Computed values

Calculations on a hexagonal MoN(10-10) contact on cubic Si(110) with r2SCAN+rVV10 with HSE06 band edges (remark: this method failed a lab check: a barrier's change between two metals on one substrate) yield a Schottky barrier Φ_n of 0.25 eV and a Schottky barrier Φ_p of 0.87 eV.

Calculations on C10H6Cl2N2S2 [P-1] with r2SCAN+rVV10 yield a Pugh ratio (K/G) of 2.11, a longitudinal sound velocity of 3.51 km s⁻¹, a transverse speed of sound of 1.89 km s⁻¹, a v_m of 2.11 km s⁻¹, a Θ_D of 273 K and a κ_L,min of 0.77 W/m·K.